First-principles data

cubic C in Fd-3m, P(C)–Mg(C) center; r2SCAN meta-GGA; (+/0) defect level above the top of the valence band 1.72 eV; (0/-) defect level above the top of the valence band 2.61 eV
polar orthorhombic HfO2 in Pca21, Ti(Hf)–Sc(Hf) center; PBE0 (remark: some electrons of Sc_Hf–Ti_Hf(-6) may be the host's own; Sc_Hf–Ti_Hf(-6) may not be converged); (3-/6-) defect level above the top of the valence band 6.42 eV
triclinic C2H8NNaO6P2 in P-1, V(H), lattice site 2i, frac. coords [0.25, 0.92, 0.98]; HSE06 hybrid DFT; (+/-) defect level above the top of the valence band 2.07 eV; (+/-) defect level below the bottom of the conduction band 5.15 eV
rhombohedral CdIn4P4Se in R3m, F(Se); HSE06 hybrid DFT (remark: further charges may be stable); (+/-) defect level above the top of the valence band 1.21 eV; (+/-) defect level below the bottom of the conduction band 0.04 eV
tetragonal In2AsP in P-4m2, C(P); HSE06 hybrid DFT; (0/-) defect level above the top of the valence band 0.02 eV; (0/-) defect level below the bottom of the conduction band 0.86 eV
tetragonal CuGa3As2Te2 in P-4m2, Si(Ga), 1d site at (0, 0, 0.5); HSE06 hybrid DFT; (+/0) defect level above the top of the valence band 0.93 eV; (+/0) defect level below the bottom of the conduction band 0.00 eV
cubic Zn3BeSe4 in P-43m, F(Se); HSE06 hybrid DFT; (+/-) defect level above the top of the valence band 2.00 eV; (+/-) defect level below the bottom of the conduction band 0.99 eV
spinel MgSc2Se4 in Fd-3m, Sc on Mg's site; r2SCAN with HSE06 band edges; (+/0) defect level above the top of the valence band 2.00 eV; (+/0) defect level below the bottom of the conduction band 0.03 eV
Na2Sb4O7 in C2/c, Te on Sb's site, site 8f at 0.21 0.43 0.28; HSE06 hybrid DFT; (+/3-) defect level above the top of the valence band 2.86 eV; (+/3-) defect level below the bottom of the conduction band 1.18 eV
sillimanite (Al2SiO5) in Pnma, F(O), multiplicity 4, Wyckoff letter c, fractional position 0.0, 0.25, 0.52; r2SCAN with HSE06 band edges; (+/-) defect level above the top of the valence band 5.30 eV; (+/-) defect level below the bottom of the conduction band 1.77 eV
BaGeO3 in P212121, K on Ba's site; HSE06 hybrid DFT (remark: further charges may be stable); (+/-) defect level above the top of the valence band 0.84 eV; (+/-) defect level below the bottom of the conduction band 4.64 eV
monoclinic LiAsSe2 in Cc, H(i); r2SCAN with HSE06 band edges; (+/-) defect level above the top of the valence band 0.92 eV; (+/-) defect level below the bottom of the conduction band 0.37 eV
Cd4Se3S in Pmn21, interstitial S; r2SCAN+rVV10 with HSE06 band edges; (+/0) defect level above the top of the valence band 0.39 eV; (+/0) defect level below the bottom of the conduction band 1.33 eV
CuGeAsS in R3m, C on As's site; r2SCAN with HSE06 band edges; (0/-) defect level above the top of the valence band 0.07 eV; (0/-) defect level below the bottom of the conduction band 0.32 eV
monoclinic Cu2ZnIn2S5 in Cm, H(i); r2SCAN with HSE06 band edges; (+/-) defect level above the top of the valence band 0.94 eV; (+/-) defect level below the bottom of the conduction band 0.22 eV
orthorhombic SrSnO3 in Imma, Sb(Sn); HSE06 hybrid DFT (remark: further charges may be stable; The perfect crystal gains by a distortion that a defect or a carrier set off in another calculation, so it is probably unstable at 0 K, and these numbers are for the undistorted form); (+/0) defect level above the top of the valence band 3.45 eV; (+/0) defect level below the bottom of the conduction band 0.02 eV
tetragonal MgBeS2 in I-42d, V(S); r2SCAN with HSE06 band edges; (2+/+) defect level above the top of the valence band 2.11 eV; (2+/+) defect level below the bottom of the conduction band 2.07 eV; (+/0) defect level above the top of the valence band 2.50 eV; (+/0) defect level below the bottom of the conduction band 1.69 eV
BaCu2SnS4 in P3121, Cu vacancy; HSE06 hybrid DFT; (0/-) defect level above the top of the valence band 0.07 eV; (0/-) defect level below the bottom of the conduction band 1.53 eV
Ca3Zn3Te2O12 in Ia-3d, Zn on Te's site; r2SCAN with HSE06 band edges; (3-/4-) defect level above the top of the valence band 4.07 eV; (3-/4-) defect level below the bottom of the conduction band 0.16 eV
hexagonal diamond Si in P63/mmc, Li(i); HSE06 hybrid DFT; (+/0) defect level above the top of the valence band 0.94 eV; (+/0) defect level below the bottom of the conduction band 0.03 eV; vs experiment: Si (Fd-3m): defect level below the conduction band 0.03 eV (for Li, interstitial donor), defect level below the conduction band 0.034 eV (for Li, donor, interstitial)
beta-Si3N4 in P63/m, O on N's site; r2SCAN meta-GGA (remark: the host may rearrange around O_N(-1); the host may rearrange around O_N(-3); some electrons of O_N(-3) may be the host's own); (-/3-) defect level above the top of the valence band 4.53 eV
sapphire (Al2O3), O(i)–O(i) center; PBE0 (remark: O_i–O_i(-4) may not be converged); (2-/4-) defect level above the top of the valence band 5.00 eV
orthorhombic Cu2CdSiTe2S2 in Fmm2, F(Te); r2SCAN with HSE06 band edges; (+/-) defect level above the top of the valence band 0.95 eV; (+/-) defect level below the bottom of the conduction band 0.22 eV
monoclinic BaB2Se4 in Cc, Nd(Ba); HSE06 hybrid DFT (remark: 4f levels left out); (+/0) defect level above the top of the valence band 2.11 eV; (+/0) defect level below the bottom of the conduction band 0.82 eV; (0/-) defect level above the top of the valence band 2.41 eV; (0/-) defect level below the bottom of the conduction band 0.51 eV